Simulation summary

NbPd₃Zn₂ [#123], (100) facet, top layer half a layer of Pd, then NbZn₂
functional: r2SCAN
directionally averaged tensile surface stress: 2.2 N/m

B₄Ir₃Sc [#176], (0001) facet, top layer half a layer of B, then ScIr₃B₃
functional: r2SCAN
directionally averaged tensile surface stress: 3.0 N/m

transjordanite (dinickel phosphide), (10-10) facet, top layer Ni, then P, Ni and Ni₂P
functional: r2SCAN
directionally averaged tensile surface stress: 2.1 N/m

rutile vanadium dioxide, (100) facet, top layer O, then V
functional: r2SCAN
directionally averaged tensile surface stress: -0.6 N/m

Laves phase U2Fe3Ge [P63/mmc], (10-10) surface, ending in half a plane of Ge over 2 Fe
functional: r2SCAN
directionally averaged tensile surface stress: 0.1 N/m

PoTi [#194], (10-10) facet, top layer Po, then 2 Ti
functional: r2SCAN
directionally averaged tensile surface stress: 0.3 N/m

Ca₂SSe [#166], (21-34) facet, top layer Ca2SSe, then Ca2SSe
functional: r2SCAN
directionally averaged tensile surface stress: 0.5 N/m

Au₂La₅ [#15], (001) facet, top layer La, then Au
functional: r2SCAN
directionally averaged tensile surface stress: 1.0 N/m

CaO₄Ti₂ [#63], (130) facet, top layer CaO, then 2 O
functional: r2SCAN+U
directionally averaged tensile surface stress: 2.1 N/m

MgO₁₂P₃Ti₂ [#167], (10-14) facet, top layer O, then TiO
functional: r2SCAN
directionally averaged tensile surface stress: 0.8 N/m

Al₅LaNi₂ [#71], (011) facet, top layer half a layer of La, then Al
functional: r2SCAN
directionally averaged tensile surface stress: 1.4 N/m

CaIn2As2 [R-3m], (10-14) surface, ending in In over As
functional: r2SCAN+rVV10
directionally averaged tensile surface stress: 0.2 N/m

Si [Ia-3], (211) surface, ending in half a plane of Si over Si
functional: r2SCAN
directionally averaged tensile surface stress: 1.5 N/m

Mg3BN3 [P4/mmm], (100) surface, ending in half a plane of Mg2N over MgBN2
functional: r2SCAN
directionally averaged tensile surface stress: -0.4 N/m

ZrNbO4 [I41md], (100) surface, ending in O over ZrNbO2
functional: r2SCAN
directionally averaged tensile surface stress: 1.1 N/m

AlHf₄Si₄ [#12], (11-2) facet, top layer half a layer of Al, then Si
functional: r2SCAN
directionally averaged tensile surface stress: 2.0 N/m

Eu₂IP [#166], (10-14) facet, top layer Eu, then PI
functional: r2SCAN+rVV10
directionally averaged tensile surface stress: 0.3 N/m

Ca5Pt2 [C2/c], (110) surface, ending in Ca over Pt
functional: r2SCAN
directionally averaged tensile surface stress: 0.4 N/m

rock-salt TaC [Fm-3m], (100) surface, ending in TaC over TaC
functional: r2SCAN
directionally averaged tensile surface stress: 3.5 N/m

C₁₈H₁₆CdN₁₄O₂ [#2], (10-1) facet, top layer 2 H, then C
functional: r2SCAN+rVV10
directionally averaged tensile surface stress: 0.3 N/m

AuNbPd₆ [#123], (101) facet, top layer half a layer of PdAu, then 2 Pd
functional: r2SCAN
directionally averaged tensile surface stress: 1.9 N/m

Eu2In [Pnma], (100) surface, ending in Eu over Eu
functional: r2SCAN
directionally averaged tensile surface stress: 0.3 N/m

C15 NpOs₂, (100) facet, top layer half a layer of Os, then Np
functional: r2SCAN
directionally averaged tensile surface stress: 1.9 N/m

UFeSi [Pnma], (001) surface, ending in U over Si
functional: r2SCAN
directionally averaged tensile surface stress: -0.3 N/m